InPSe2S2 in P1, No. 1 by r²SCAN+rVV10 => mean on site force constant (In) 142 N/m, mean on site force constant (P) 327 N/m, mean on site force constant (Se) 132 N/m, mean on site force constant (S) 151 N/m
MgBe2As2 in P-3m1, No. 164 by r²SCAN => mean on site force constant (Mg) 58 N/m, mean on site force constant (Be) 93 N/m, mean on site force constant (As) 152 N/m
Sr2VO3(PO4) in Cm, No. 8 by r²SCAN => mean on site force constant (Sr) 120 N/m, mean on site force constant (V) 825 N/m, mean on site force constant (P) 972 N/m, mean on site force constant (O) 290 N/m
Nb2RuB2 in P4/mnc, No. 128 by r²SCAN => mean on site force constant (Nb) 246 N/m, mean on site force constant (Ru) 221 N/m, mean on site force constant (B) 181 N/m
Hg3AsS4Br in P63mc, No. 186 by r²SCAN => mean on site force constant (Hg) 74 N/m, mean on site force constant (As) 181 N/m, mean on site force constant (S) 124 N/m, mean on site force constant (Br) 31 N/m
BaCa2MgSi2O8 in P-3, No. 147 by r²SCAN => mean on site force constant (Ba) 113 N/m, mean on site force constant (Ca) 126 N/m, mean on site force constant (Mg) 177 N/m, mean on site force constant (Si) 746 N/m, mean on site force constant (O) 269 N/m
PtSiS in Pca21 by r²SCAN => mean on site force constant (Pt) 281 N/m, mean on site force constant (Si) 240 N/m, mean on site force constant (S) 196 N/m
Ni2Ge3O8 in C2/m, No. 12 by r²SCAN+U => mean on site force constant (Ni) 196 N/m, mean on site force constant (Ge) 446 N/m, mean on site force constant (O) 266 N/m
Sr3ErRhO6 in R-3c, No. 167 by r²SCAN => mean on site force constant (Sr) 120 N/m, mean on site force constant (Er) 302 N/m, mean on site force constant (Rh) 497 N/m, mean on site force constant (O) 160 N/m
Sc6Pd7Al16 in Fm-3m by r²SCAN => mean on site force constant (Sc) 96 N/m, mean on site force constant (Pd) 121 N/m, mean on site force constant (Al) 122 N/m
LaInTe2 in Amm2, No. 38 by r²SCAN+rVV10 => mean on site force constant (La) 95 N/m, mean on site force constant (In) 65 N/m, mean on site force constant (Te) 78 N/m
magnesium selenate in Pnma, No. 62 by r²SCAN => mean on site force constant (Mg) 147 N/m, mean on site force constant (Se) 983 N/m, mean on site force constant (O) 288 N/m